Simulation summary

According to WC, Ge1 Mg2 Si1 Y1 in #65 (superlattice with a 1 + 1 repeat) (remark: doubtful: it includes the strain energy of another functional's geometry) has a ΔE<sub>f</sub> of -0.4 eV atom⁻¹.
At the PBE0 level, the complex formed by Al-site Hf and O-site F in θ-aluminium oxide in #12 shows a pair binding energy (positive = bound) for (F<sub>O</sub>–Hf<sub>Al</sub>)<sup>+2</sup> formed from F<sub>O</sub><sup>+1</sup> + Hf<sub>Al</sub><sup>+1</sup> of -0.88 eV, a pair binding energy (positive = bound) for (F<sub>O</sub>–Hf<sub>Al</sub>)<sup>0</sup> formed from F<sub>O</sub><sup>+1</sup> + Hf<sub>Al</sub><sup>-1</sup> of 0.93 eV, a pair binding energy (positive = bound) for (F<sub>O</sub>–Hf<sub>Al</sub>)<sup>-1</sup> formed from F<sub>O</sub><sup>0</sup> + Hf<sub>Al</sub><sup>-1</sup> of 1.92 eV and a pair binding energy (positive = bound) for (F<sub>O</sub>–Hf<sub>Al</sub>)<sup>-2</sup> formed from F<sub>O</sub><sup>-1</sup> + Hf<sub>Al</sub><sup>-1</sup> of 1.68 eV.
According to r2SCAN + spin-orbit coupling, S2 Sr1 Te1 in #15 (remark: The undoped crystal's own electrons and holes change the coefficient by 10 μV/K or more up to 10¹⁹ per cm³ at 900 K, and the second set's often at heavier doping and lower temperature too. Those values, of which some even have their sign reversed, hang on the gap, and on giving electrons and holes the same relaxation time. r2SCAN usually makes a gap too narrow. HSE06 gives these bands a gap of 1.45 eV) has a Seebeck coefficient along the maximum-conductivity direction at zero doping and T = 600 K of -479 μV K⁻¹, a Seebeck coefficient along the maximum-conductivity direction at zero doping and T = 900 K of -388 μV K⁻¹, a thermopower S at 600 K (undoped, direction of second-highest electrical conductivity) of -510 μV K⁻¹, a thermopower S at 900 K (undoped, direction of second-highest electrical conductivity) of -416 μV K⁻¹, a thermopower S at 600 K (undoped, direction of third-highest electrical conductivity) of -490 μV K⁻¹ and a thermopower S at 900 K (undoped, direction of third-highest electrical conductivity) of -286 μV K⁻¹.
According to DFT (r2SCAN), melilite-type Ho<sub>2</sub>Be<sub>2</sub>SiO<sub>7</sub> has an average QTAIM charge of Ho of 2.24 e, an average QTAIM charge of Be of 1.75 e, an average QTAIM charge of Si of 3.32 e and an average QTAIM charge of O of -1.62 e.
At the r2SCAN+U+rVV10 level, C1 O5 Sb1 Ti1 in #8 shows a ΔE<sub>f</sub> of -2.0 eV atom⁻¹.
According to DFT (r2SCAN), the 193Ir Mössbauer spectrum of MnNi2Ir in P4/mmm has an Ir isomer shift relative to Ir metal of 0.85 mm/s.
At the DFT (r2SCAN) level, Hf1 Ni2 P2 in #164 (remark: metallic, and in good metals electrons carry most of the heat) shows an electronic heat conductivity λ<sub>e</sub> at room temperature by the Wiedemann–Franz–Lorenz law of 33 W/(m K), a Pugh ratio (K/G) of 2.23, a P-wave velocity V<sub>P</sub> of 5.74 km s⁻¹, a transverse sound velocity of 3.04 km s⁻¹, a mean sound speed of 3.40 km s⁻¹, a Debye temperature T<sub>D</sub> of 419 K and a minimum lattice contribution to the thermal conductivity of 1.1 W/(m K).
According to SevenNet-l3i5 (machine-learned potential), Co1 Ta3 W2 in #123 has a B<sub>0</sub> of 247 GPa.
According to DFT-PBEsol, As2 Ba1 Cd1 Cu1 in #119 has a ΔE<sub>f</sub> of -0.5 eV atom⁻¹.
According to DFT (r2SCAN), a Ba-122(103) slab in #139 (Fe termination above As) has an average surface stress (f<sub>xx</sub> + f<sub>yy</sub>)/2 (positive in tension) of 0.3 N/m.
According to DFT (r2SCAN), Ag4 S4 Sb1 in #63 has a σ<sub>abs</sub>/V for a small spherical nanoparticle in water at λ = 400–700 nm of 9.9 μm²/μm³ and a σ<sub>abs</sub>/V for a small spherical nanoparticle in water at λ = 700–1350 nm of 8.1 μm²/μm³.
According to DFT (r2SCAN), a Ni4 P4 Ta5(110) slab in #87 (Ni termination above Ta) has a WF of 4.1 eV.
At the AK13 level, Rb2Ag2SnSe4 in C222 shows a photon energy at which the absorption coefficient reaches 10 μm⁻¹ of 3.529 eV, a R(589 nm) of 15.04 %, a refractive index at a wavelength of 589 nm of 2.265, an absorption index k at 589 nm of 0.053, a refractive index at a wavelength of 193 nm of 1.678 and an absorption index k at 193 nm of 1.001.
According to DFT (r2SCAN), Mg1 O6 Rh2 Ru1 in #146 has a zz component of the Mg electric-field-gradient tensor in its principal axis system of 0.61 ×10²¹ V/m², an asymmetry parameter of the electric field gradient at Mg of 0.19, a Mg NQCC (absolute value) of 2.92 MHz, a highest zero-field quadrupole resonance frequency of the Mg nuclei of 0.870 MHz, a zz component of the Ru electric-field-gradient tensor in its principal axis system of 17.8 ×10²¹ V/m² and an asymmetry parameter of the electric field gradient at Ru of 0.17.
At the DFT (r2SCAN) level, Au2 Ga3 La1 in #191 shows an Im ε<sub>inter</sub> at ħω = 0.5 eV of 59, an Im ε<sub>inter</sub> at ħω = 0.75 eV of 38, an Im ε<sub>inter</sub> at ħω = 1 eV of 26, an Im ε<sub>inter</sub> at ħω = 1.25 eV of 24, an Im ε<sub>inter</sub> at ħω = 1.5 eV of 33 and an Im ε<sub>inter</sub> at ħω = 2 eV of 19.
According to r2SCAN+rVV10 with HSE06 band edges, P-site C in Hg1 In4 P4 S1 in #160 (Wyckoff position 3a at (0, 0, 0.25), chemical potentials most favourable to the defect) has a formation energy (charge +1, Fermi level at VBM) of 3.79 eV, a formation energy (charge 0, Fermi level at VBM) of 3.57 eV and a formation energy (charge -1, Fermi level at VBM) of 3.60 eV.